We ran r2SCAN+rVV10 on C20H28Ag2N4O10S2 (P-1, triclinic) and found that its formation energy is -0.27 eV/atom.